First-principles data

r2SCAN predicts that La3Si5 (space group P-62c) has a real part of the relative permittivity at 633 nm of 2.5 and an imaginary permittivity ε″ at 633 nm of 21.

r²SCAN+rVV10 gives ML phosphorene/TaS2 an unrelaxed separation energy per unit area of 0.331 J m⁻², an equilibrium interlayer distance deq of 3.33 Å, a contact work function of 6.11 eV and a vacuum level with the sheet relative to that without it of -0.815 eV.

HSE06 + spin-orbit coupling predicts that electrons in Hg5Se4S (space group R3m) has a Seebeck coefficient at 600 K and a carrier concentration of 1e+18 cm⁻³ of -80 uV/K and a Seebeck coefficient at 600 K and a carrier concentration of 1e+19 cm⁻³ of -82 uV/K.

r2SCAN predicts that Sc4SiPTe2 (space group P2/m, monoclinic) has a 450 nm reflectance of 36 %, a 550 nm reflectance of 37 %, a 633 nm reflectance of 42 % and a 650 nm reflectance of 42 %.

HSE06 predicts that CuCd2GaS4 (space group I-4, tetragonal) has a calculated bandgap of 1.8 eV.

r2SCAN predicts that LaY2Ni (space group P4/mmm, tetragonal) has a 450 nm reflectance of 54 %, a 550 nm reflectance of 60 %, a 633 nm reflectance of 61 % and a 650 nm reflectance of 62 %.

a model fitted to full electron-phonon transport (PBEsol, on bands fitted to HSE06's, with spin-orbit coupling) predicts that 3R-tungsten diselenide (carriers: electrons) (remark: not converged) has an n-type PF_max (averaged over directions, model fitted to full electron-phonon matrix elements) of 83 μW/(cm K²).

HSE06 gives Cu2Ru3O8 (space group C2/m, monoclinic) a calculated bandgap of 1.4 eV.

HSE06 predicts that Ca2SrHf2O7 (space group I4/mmm, tetragonal) has a calculated bandgap of 5.1 eV.

r²SCAN shifted to the HSE06 gap predicts that SrSc4Si5O17 (space group P21/m, monoclinic) has a n∞ of 1.74, a high-frequency dielectric constant of 3.02, a refractive index at 589 nm of 1.76, a long-wavelength refractive-index anisotropy of 0.031, a birefringence at a wavelength of 589 nm of 0.033 and an Abbe coefficient of 58.

PBEsol gives ZrRhP (space group Pnma, orthorhombic) a DOS within ~0.4 eV of EF of 0.268 states/eV per atom.

r²SCAN+rVV10 gives a neutral Sn vacancy in α-SnO (space group P4/nmm) (Sn-rich) a formation energy E_f of 1.6 eV.

r2SCAN predicts that Hf3IrC (space group Cmcm) has a 450 nm reflectance of 46 %, a 550 nm reflectance of 50 %, a 633 nm reflectance of 53 % and a 650 nm reflectance of 54 %.

r²SCAN+rVV10 predicts that VHTe2 (space group R3m) has a hole eff. mass (ab plane) of 0.59 m0 and a m*h,∥c of 1.8 m0.

r²SCAN+rVV10 gives a-(SiO2)0.907(Al2O3)0.093 (remark: a learned potential made the glass; this method failed its lab check; its conductivities tend to be low) a harmonic (Allen-Feldman) thermal conductivity at 600 K of 1.11 W m⁻¹ K⁻¹.

r2SCAN gives La5IrGe2 (space group Pbam, orthorhombic) a Drude plasma energy ħΩ_p of 1.73 eV, an rms electron group velocity at EF of 2.14 ×10⁵ m/s, a bulk resistivity × electron mean free path of 38.6 ×10⁻¹⁶ Ω m², a minimum plasma frequency of 1.13 eV, a maximum plasma frequency of 2.44 eV and a ρλ product along the best axis of 21.1 ×10⁻¹⁶ Ω m².

r²SCAN+rVV10 with HSE06 band edges predicts that BiOBr on MoSi2N4 has a conduction band offset (BiOBr relative to MoSi2N4) of -1.310 eV.

r2SCAN predicts that WPt5 (space group P4/mmm, tetragonal) (at 4 GPa) has a DOS within ~0.2 eV of EF of 1.126 states/eV per atom.

r²SCAN+U predicts that SrZn2MnF8 (space group I-4, tetragonal) has a calculated bandgap of 4.0 eV.

r²SCAN shifted to the HSE06 gap predicts that BiMgZnO4 (space group Imma, orthorhombic) has a na(589 nm) of 1.54, a refractive index nb at 589 nm of 1.09 and a refractive index along the c axis at 589 nm of 0.74.

r²SCAN with HSE06 band edges gives Sr on Sc's site in Sr6Sc2Al4O15 (space group C2) an emission FWHM at 300 K for electron capture in charge state 0 of 0.78 eV.

r2SCAN predicts that RbEu(SO4)2 (space group C2/c) (at 300 K) has a percentage ratio of third-order to harmonic forces under classical thermal sampling of 13, a percentage contribution of four-phonon processes to the scattering of heat-carrying phonons of 13 and a coherence contribution to lattice thermal conductivity in percent of 18.

r²SCAN+DMFT at 600 K with a fixed double counting gives CuNb2Te4 (space group Pm) a DMFT magnetic-ion character of the band-edge states (lesser of the two edge values, 0 if there is no gap or a broad band defines it) of 0.00 %.

r²SCAN+rVV10 gives Sr6PdPt (space group Amm2, orthorhombic) a worst-axis resistivity scaling figure of merit ρ0 × λ of 81.2 ×10⁻¹⁶ Ω m².

r2SCAN gives BaCa2Au4 (space group Immm, orthorhombic) a Fermi-level density of states of 0.38 per eV per atom.

r2SCAN predicts that Nb2IrB2 (space group Immm, orthorhombic) has a modulus of rigidity (G) of 165 GPa, a modulus of elasticity in tension of 416 GPa, a Poisson's ratio of 0.26, a ρ_calc of 11 g cm⁻³, a bulk modulus B of 294 GPa and a universal anisotropy factor AU of 0.27.

r2SCAN gives Ca2Ir2Ga3Sn (space group Cm) a Ca-3d N(EF) per eV per Ca atom of 0.30, an Ir-5d N(EF) per eV per Ir atom of 0.47, a Ga-4s N(EF) per eV per Ga atom of 0.049, a Ga-4p N(EF) per eV per Ga atom of 0.40, a Sn-5s N(EF) per eV per Sn atom of 0.041 and a Sn-5p N(EF) per eV per Sn atom of 0.41.

r2SCAN predicts that alpha-BaZn2As2 (space group Pnma) has a K/μ of 1.71, a speed of longitudinal sound waves of 4.19 km s⁻¹, a S-wave velocity VS of 2.40 km s⁻¹, an average acoustic velocity of 2.67 km s⁻¹, a Debye temp. of 279 K and a minimum phonon thermal conductivity of 0.62 W m⁻¹ K⁻¹.

r2SCAN predicts that Zn4B6O12Te (space group I-43m) has a dimensionless Fröhlich coupling strength for electrons of 1.51, a polaron binding energy for electrons of 122 meV, a polaron mass for electrons of 0.58 m0 and an average ħω_LO of 79 meV.

r²SCAN+U shifted to the HSE06 gap predicts that orthorhombic manganese orthovanadate has a n∞ of 2.23, a high-frequency dielectric constant of 4.98, a refractive index at 589 nm of 2.36, a long-wavelength refractive-index anisotropy of 0.018, a birefringence at a wavelength of 589 nm of 0.002 and an Abbe coefficient of 11.

r²SCAN+rVV10 predicts that dibarium nitride (space group R-3m, rhombohedral) has a convex hull distance ΔE_hull of 0.0 meV atom⁻¹, a crystal binding energy relative to isolated atoms of 3.72 eV/atom and a ρ_calc of 4.61 g cm⁻³.

r2SCAN predicts that silver ferrite (space group I-42d, tetragonal) has a lowest zone-center optical phonon frequency (negative if imaginary) of 44.03 cm⁻¹.